Simulation summary

orthorhombic Ag2GeS3 (Cmc21); r2SCAN+D3; cell volume (24 atoms): 525.8 Å³
LiAgTe2F10 (P-1); r2SCAN+D4; unit cell volume (Z = 2): 395.9 Å³
O7Ru2Tb2 pyrochlore; r2SCAN; unit cell volume (88 atoms): 1052 Å³; volume per atom: 11.96 Å³
zinc-blende GeSi; optB88-vdW; unit cell volume: 177.7 Å³; number of formula units Z: 4; volume per atom: 22.22 Å³
tetragonal BeCdP4Si2 (I-4); r2SCAN+rVV10; volume of the conventional unit cell: 300.2 Å³; number of atoms in the cell: 16; volume per atom: 18.76 Å³
monoclinic Ba3Ge13Sr4 (P21/m); r2SCAN; unit cell volume: 1078 Å³; number of formula units Z: 2; volume per atom: 26.95 Å³
trigonal AlCaHSi (P3m1); r2SCAN; conventional cell volume: 69.76 Å³; number of atoms in the cell: 4; volume per atom: 17.44 Å³
trigonal Al2C4Ta3Ti3 (P-3m1); TM; conventional cell volume (Z = 1): 154.3 Å³
monoclinic In2Ni3Te2 (C2/m); PBEsol; volume of the unit cell (Z = 2): 264.1 Å³
triclinic AuC3Na5O9 (P-1); r2SCAN; unit-cell volume: 468.7 Å³; number of atoms in the cell: 36
tetragonal Al4As2PSb (P-4m2); MS1; unit cell volume: 192.5 Å³; number of atoms in the cell: 8
monoclinic Li3O6TiV2 (C2/m); r2SCAN; cell volume: 213.4 Å³; number of formula units Z: 2; volume per atom: 8.890 Å³
monoclinic F4GeO3S (C2); r2SCAN; volume of the conventional unit cell: 517.3 Å³; number of atoms in the cell: 36
rhombohedral Al4InSb5 (R3m); r2SCAN; unit cell volume (hexagonal axes): 918.5 Å³; number of formula units Z: 3
K2NaSbO4 (I-4); HSE06 (remark: doubtful: it relaxed to a cell whose proportions differ from the given one's by over 8%); conventional cell volume (Z = 2): 307.1 Å³
monoclinic C5H4N2O2 (P21/m); HSE06+D3; unit cell volume: 255.9 Å³; number of formula units Z: 2
Sr4CuGa3 (Pmm2); r2SCAN; cell volume (Z = 1): 243.9 Å³
cubic As3Ga4N (Pm-3m); GFN1-xTB (tight binding); unit-cell volume: 139.3 Å³; number of atoms in the cell: 8; volume per atom: 17.41 Å³
cubic As3PPu4 (Pm-3m); SevenNet-0 (machine-learned potential); unit cell volume: 197.3 Å³; number of atoms in the cell: 8
tetragonal C4NbTi4 (I4/m); r2SCAN; unit-cell volume: 206.8 Å³; number of formula units Z: 2
Sc2IrRhPt2Zn2 (P-4m2); PET-OMat-S (machine-learned potential); unit cell volume: 125.2 Å³; number of atoms in the cell: 8
orthorhombic Ga3PSe3 (Cmc21); r2SCAN; cell volume (Z = 4): 658.6 Å³
cubic IrSn2 (Fm-3m); SevenNet-0 (machine-learned potential); unit cell volume: 266.7 Å³; number of atoms in the cell: 12
cubic Ba4Bi3LiO12 (Im-3m); r2SCAN; volume of the unit cell (40 atoms): 614.4 Å³